Computed values

r2SCAN gives ZrAu5 (space group P-62m) a V_zz(Zr) of 2.71 ×10²¹ V/m², a η_Q(Zr) of 0.00, an unsigned quadrupole coupling constant (QCC) of Zr of 11.6 MHz and a highest zero-field quadrupole resonance frequency of the Zr nuclei of 3.47 MHz. r2SCAN predicts that Nb₁₄RuPt (space group Cmmm, #65) has a density of states at the Fermi level with spin-orbit coupling of 0.85 per eV per atom and a cohesive energy with SOC of 6.43 eV per atom. GAM predicts that Ca₃Ga₄Si₂ (space group C2/m, #12) (+2% [100] uniaxial strain) has an average DOS within approximately ±0.2 eV of the Fermi level of 0.318 states/eV per atom. r2SCAN+U predicts that Sr3LaMnCrO8 (space group Amm2) (at 300 K) has a frequency at 50% cumulative lattice thermal conductivity of 65 cm-1 and a frequency at 90% cumulative lattice thermal conductivity of 247 cm-1. r2SCAN+rVV10 with HSE06 band edges gives a MoTeS/WSeTe heterobilayer (remark: unreliable, as it has next to no gap) a conduction-band edge of MoTeS above that of WSeTe of -1.294 eV. r2SCAN+rVV10 predicts that BaGdCuTe₃ (space group Cmcm, #63) has an average second-order on-site IFC of Ba atoms of 55 N/m, an average second-order on-site IFC of Gd atoms of 102 N/m, an average second-order on-site IFC of Cu atoms of 43 N/m and an average second-order on-site IFC of Te atoms of 89 N/m. r2SCAN predicts that Y2NiPt (space group Pmc21) has an yttrium 4d occupation number per atom of 2.0, a barycentre of the filled part of the Y 4d band referenced to the Fermi energy of -2.33 eV, a nickel 3d occupation number per atom of 8.9, a barycentre of the filled part of the Ni 3d band referenced to the Fermi energy of -1.56 eV, a platinum 5d occupation number per atom of 9.0 and a barycentre of the filled part of the Pt 5d band referenced to the Fermi energy of -3.74 eV. r2SCAN+U predicts that Mg₃NiO₄ (space group Cmmm, #65) has a one-dimensional rms displacement of Mg atoms at 0 K of 0.047 Å, a one-dimensional rms displacement of Ni atoms at 0 K of 0.037 Å and a one-dimensional rms displacement of O atoms at 0 K of 0.051 Å. r2SCAN predicts that PrPt₃Cu₂ (space group P6/mmm, #191) has a bulk modulus K of 171 GPa. r2SCAN gives the 119Sn Mössbauer spectrum of Nb12RhSn3 (space group Pmmm) a mean IS (vs. CaSnO₃ or SnO₂) of 1.41 mm/s. r2SCAN+U predicts that Tl₂HgNpBr₈ (space group P2/m, #10) has a ⟨V_Bader⟩(Tl) of 34.1 Å³, a ⟨V_Bader⟩(Hg) of 25.6 Å³, a ⟨V_Bader⟩(Np) of 19.7 Å³ and a ⟨V_Bader⟩(Br) of 40.7 Å³. r2SCAN gives SrPtZnAl2 (space group I4mm) a c-axis resistivity–mean free path product of 17.85 10⁻¹⁶ Ω m². r2SCAN predicts that YZr5Ru6 (space group Cmmm) has a bulk modulus K of 178 GPa. r2SCAN predicts that a neutral vacant Se site in LiYMo₆Se₈ (space group P1, #1) (Se-rich chemical potentials) has a defect formation enthalpy ΔH_f of 3.08 eV. r2SCAN gives La₅In (space group P6̄2m, #189) an average Bader charge of La of 0.32 e and an average Bader charge of In of -1.58 e. r2SCAN predicts that ZnWN₂ (space group P6₃/mmc, #194) has a volume per atom of 9.8 Å3/atom.